r2SCAN gives Rb3(CN)(N3)Br in P1 a magnetic moment of 0.00 μB per formula unit.
r2SCAN+rVV10 gives LiBaPdSi2 in P4/nmm a magnetic moment of 0.00 μB per formula unit.
r2SCAN gives CoGaAl in P2/m, no. 10 (remark: the magnetic order is undecided) a magnetic moment of 0.00 μB per formula unit.
r2SCAN gives Ti2ZnSb3 in P-4m2 a magnetic moment of 0.00 μB per formula unit.
r2SCAN+rVV10 predicts that LiCuPaTe3 in Cmcm has a magnetic moment of 0.00 μB per formula unit.
r2SCAN predicts that KAlSeCl2 in Ima2 has a magnetic moment of 0.00 μB per formula unit.
MS1 gives LaMnFeSi2 in I-4m2, no. 119 (remark: other calculations of this phase find no net moment) a magnetic moment of 5.62 μB per formula unit.
r2SCAN+D4 predicts that C2Cl4F2 in C2/m, no. 12 has a magnetic moment of 0.00 μB per formula unit.
r2SCAN predicts that CaBe15S16 in I-43m, no. 217 has a magnetic moment of 0.00 μB per formula unit.
r2SCAN predicts that RuNb2O5 in Imm2, no. 44 has a magnetic moment of 0.00 μB per formula unit.
r2SCAN gives NaGaAl2As2Se2 in P-4m2 a magnetic moment of 0.00 μB per formula unit.
r2SCAN gives Sc13In2 in P-1, no. 2 a magnetic moment of 4.42 μB per formula unit.
PBE predicts that copper tungstate in P-1, no. 2 has a magnetic moment of 0.00 μB per formula unit.
r2SCAN gives GdOSe in I4/mmm, no. 139 a magnetic moment of 0.00 μB per formula unit.
r2SCAN gives Rb2MoH4Br2 in I4/mmm, no. 139 (remark: another spin order may be lower) a magnetic moment of 2.00 μB per formula unit.
PBEsol predicts that Fe4Co in Fmmm, no. 69 has a magnetic moment of 10.96 μB per formula unit.
PBEsol gives CrNiRh2 in P4/mmm, no. 123 a magnetic moment of 0.85 μB per formula unit.
r2SCAN+U gives CaLaFeMoO6 in Pc, no. 7 a magnetic moment of 3.0 μB per formula unit.
rev-vdW-DF2 gives monoclinic MoO2 in P21/c a magnetic moment of 0.00 μB per formula unit.
r2SCAN predicts that MgCrN2 in P63/mmc has a magnetic moment of 0.00 μB per formula unit.
PBEsol gives B5CN4 in I-4, no. 82 a magnetic moment of 0.00 μB per formula unit.
r2SCAN predicts that Mg16Cr7WN24 in Pm, no. 6 (remark: the magnetic order is undecided) has a magnetic moment of 8.00 μB per formula unit.
r2SCAN predicts that barium tritelluride in P-421m, no. 113 has a magnetic moment of 0.00 μB per formula unit.
HSE12 predicts that Mn3Sn in Pm-3n, no. 223 (remark: not the ground state) has a magnetic moment of 12.40 μB per formula unit.
r2SCAN gives Na4Al2Si4O13 in I-42m a magnetic moment of 0.00 μB per formula unit.
PBEsol gives Cr5Pt in Cmmm, no. 65 (remark: doubtful; another spin order may be lower) a magnetic moment of 3.05 μB per formula unit.
BLYP gives Mn2NiGaN in P4/mmm, no. 123 (remark: other calculations of this phase find no net moment) a magnetic moment of 4.1 μB per formula unit.
r2SCAN+rVV10 gives BaSr3Ir2 in C2/m, no. 12 a magnetic moment of 0.05 μB per formula unit.
r2SCAN predicts that Ba2NbRuO6 in Fm-3m, no. 225 has a magnetic moment of 1.00 μB per formula unit.
r2SCAN gives WRh2 in Pnma a magnetic moment of 0.00 μB per formula unit.
r2SCAN predicts that pyrargyrite silver thioantimonite has a magnetic moment of 0.00 μB per formula unit.
r2SCAN gives Mg6MnSe8 in Fm-3m, no. 225 a magnetic moment of 0.00 μB per formula unit.